Computed values

At the DFT-PBE level, K₂SeBr₆ (potassium hexabromoselenate) (I4/mmm) shows a cell volume V (Z = 2) of 611.0 Å³.
According to optB86b-vdW, PbPt2Te3 (P-3m1) has a cell volume V of 312.2 Å³ and a number of formula units Z of 2.
At the optB88-vdW level, skutterudite rhodium triantimonide shows a cell volume V of 827.5 Å³ and a number of atoms in the cell of 32.
According to EAM (force field), NiAg₄ (C2/m) has a cell volume V of 161.1 Å³, a number of atoms in the cell of 10 and a volume per atom of 16.11 Å³.
At the r²SCAN+D3(BJ)-ATM level, YLaPdCu (F-43m) shows a cell volume V of 361.9 Å³ and a number of atoms in the cell of 16.
According to PET-MAD-S 1.6 (machine-learned potential), Ga₃PAs₂ (P6₃mc) has a cell volume V (12 atoms) of 263.3 Å³.
At the optB88-vdW level, BN (boron nitride) (P-6m2) shows a cell volume V (4 atoms) of 35.56 Å³.
At the DFT-PBEsol level, La3Zn2Al (P4/mmm) shows a cell volume V of 152.9 Å³, a number of formula units Z of 1 and a volume per atom of 25.48 Å³.